Calculated properties

## ThSiSe (I4/mmm, tetragonal)
r2SCAN+rVV10 results
elongation of the equilibrium shape: 1
flatness of the equilibrium shape: 2.06
share of the equilibrium shape on its main form of face: 48 %
mean surface energy of the equilibrium shape: 0.90 J/m²
formation energy of a 5 nm particle: -1.178 eV per atom
sphericity of the equilibrium shape: 0.84

## karrooite (MgTi2O5) (Cmcm)
DFT (r2SCAN) results
elongation of the equilibrium shape: 1.14
flatness of the equilibrium shape: 1
share of the equilibrium shape on its main form of face: 51 %
mean surface energy of the equilibrium shape: 0.90 J/m²
formation energy of a 5 nm particle: -3.206 eV per atom
sphericity of the equilibrium shape: 0.86